NbCrPt5 in Immm
functional: r2SCAN meta-GGA
unit-cell volume (56 atoms): 852.9 Å³

In6N3PAs2 in P31m
functional: HSE06 hybrid DFT
unit-cell volume (12 atoms): 251.9 Å³

SnSiO4 in Cmmm
functional: DFT-LDA
unit-cell volume (12 atoms): 115.3 Å³

FrAg3F6 in P1
functional: r2SCAN meta-GGA
unit-cell volume (10 atoms): 174.2 Å³

ordered HgSe0.5Te0.5 in R-3m
functional: MACE-MPA-0 (machine-learned potential)
unit-cell volume (hexagonal axes): 324.9 Å³
number of atoms in the cell: 12

tin(IV) oxide (SnO2) in Cmmm
functional: HSE06 hybrid DFT
unit-cell volume: 293.3 Å³
number of formula units Z: 8
volume per atom: 12.22 Å³

cubic Ag2O in Pn-3m
functional: r2SCAN meta-GGA
unit-cell volume (6 atoms): 107.5 Å³

SbTaO4 in Cmc2_1
functional: DFT (PBEsol)
unit-cell volume: 326.5 Å³
number of atoms in the cell: 24
volume per atom: 13.60 Å³